Computed values

Task: estimate the AM05 result for Lu5Sn3 in P63/mcm.
Answer: conventional cell volume (16 atoms) 408.0 Å³ and volume per atom 25.50 Å³

Q: What does DFT (PBEsol) give for In6P3As2Sb in P3m1?
A: The conventional cell volume is 333.8 Å³ and the number of formula units Z is 1.

Q: What does PBE+U give for CuNiO6Si2 in C2/c, monoclinic?
A: The unit cell volume is 443.2 Å³, the number of atoms in the cell is 40 and the volume per atom is 11.08 Å³.

Task: estimate the r²SCAN+U+rVV10 result for KFeCl4 in P21/c.
Answer: volume of the unit cell 301.3 Å³, number of atoms in the cell 12 and volume per atom 25.11 Å³

Task: estimate the DFT (PBEsol) result for rocksalt SZr.
Answer: volume of the unit cell 138.1 Å³ and number of atoms in the cell 8

Q: What does GAM give for CdHg2S3 in Cc, monoclinic?
A: The cell volume V (Z = 4) is 665.1 Å³.

Task: estimate the DFT-LDA result for BaH3In in Pm-3m, cubic.
Answer: cell volume V (Z = 1) 73.62 Å³ and volume per atom 14.72 Å³

Task: estimate the DFT (PBE) result for 1T-S2Zr in P-3m1, trigonal.
Answer: unit cell volume (3 atoms) 79.62 Å³

Q: What does DFT (PBE) give for fcc Li?
A: The unit cell volume is 80.93 Å³ and the number of atoms in the cell is 4.

Q: What does r2SCAN meta-GGA give for SeZn?
A: The cell volume V is 181.9 Å³ and the number of formula units Z is 4.

Task: estimate the r²SCAN+U+rVV10 result for O5SrV2 in Pmmn, orthorhombic.
Answer: unit cell volume 207.8 Å³ and number of formula units Z 2

Task: estimate the HSE06 hybrid DFT result for HfSi2C3 in Imm2.
Answer: cell volume V (Z = 2) 144.0 Å³

Q: What does HSE06 hybrid DFT give for TaW3 in Cmcm, orthorhombic?
A: The volume of the unit cell is 259.9 Å³ and the number of formula units Z is 4.

Task: estimate the r2SCAN meta-GGA result for Cs2I6LiY in Fm-3m, cubic.
Answer: cell volume 1729 Å³, number of formula units Z 4 and volume per atom 43.22 Å³

Q: What does r2SCAN meta-GGA give for CsNO3 in Pmmn?
A: The unit-cell volume is 175.6 Å³ and the number of formula units Z is 2.

Q: What does DFT (PBEsol) give for BaHg2Mg3 in P6/mmm, hexagonal?
A: The cell volume V is 157.3 Å³ and the number of atoms in the cell is 6.

Task: estimate the EAM (force field) result for AuPd2Ta in I4/mmm, tetragonal (remark: doubtful: it relaxed to a cell whose proportions differ from the given one's by over 8%).
Answer: unit cell volume 130.4 Å³, number of atoms in the cell 8 and volume per atom 16.30 Å³

Q: What does DFT (PBEsol) give for Cd5Sc4Zr in P4/mmm, tetragonal?
A: The cell volume V is 210.8 Å³ and the number of formula units Z is 1.

Q: What does PET-OMat-S (machine-learned potential) give for GaRuTi in Imma, orthorhombic?
A: The cell volume is 185.9 Å³ and the number of atoms in the cell is 12.

Q: What does CHGNet 0.3.0 (machine-learned potential) give for HfMoO5 in Amm2, orthorhombic?
A: The volume of the unit cell is 204.3 Å³, the number of atoms in the cell is 14 and the volume per atom is 14.60 Å³.

Q: What does r2SCAN meta-GGA give for SrBe3O4 in P-62c?
A: The unit cell volume (Z = 2) is 162.6 Å³.

Q: What does DFT (PBE) give for MgNi6Ge6 in P6/mmm?
A: The volume of the unit cell (Z = 1) is 176.7 Å³.

Q: What does r²SCAN+rVV10 give for AlAsSe3 in Cmc21?
A: The unit cell volume is 492.4 Å³ and the number of formula units Z is 4.

Task: estimate the PBEsol+D3(BJ) result for CsH4KRb2 in P4/mmm, tetragonal.
Answer: volume of the unit cell 197.7 Å³, number of formula units Z 1 and volume per atom 24.72 Å³

Q: What does MACE-MPA-0 (machine-learned potential) give for BrPRbSc in R3m, rhombohedral?
A: The volume of the unit cell (hexagonal axes) is 340.9 Å³ and the number of formula units Z is 3.

Q: What does r2SCAN meta-GGA give for MoNi2Rh in Pmm2?
A: The volume of the unit cell (Z = 2) is 100.0 Å³.

Q: What does r2SCAN meta-GGA give for Co2Ni8Rh in C2/m, monoclinic?
A: The conventional cell volume is 240.0 Å³, the number of atoms in the cell is 22 and the volume per atom is 10.91 Å³.

Task: estimate the SevenNet-l3i5 (machine-learned potential) result for paramontroseite O2V.
Answer: unit cell volume 136.4 Å³ and number of atoms in the cell 12

Q: What does PBE+D3(BJ) give for BiInSe3 in R3m, rhombohedral?
A: The volume of the unit cell (hexagonal axes) is 399.1 Å³ and the number of atoms in the cell is 15.

Q: What does DFT-LDA give for RbKAl2Br8 in Cmmm?
A: The unit cell volume is 732.4 Å³, the number of formula units Z is 2 and the volume per atom is 30.52 Å³.

Task: estimate the r2SCAN meta-GGA result for Cu2MoO3 in P3.
Answer: volume of the unit cell 958.3 Å³ and number of atoms in the cell 72

Q: What does PET-MAD-S 1.6 (machine-learned potential) give for ilmenite CdO3Sn?
A: The unit cell volume (hexagonal axes, 30 atoms) is 390.2 Å³ and the volume per atom is 13.01 Å³.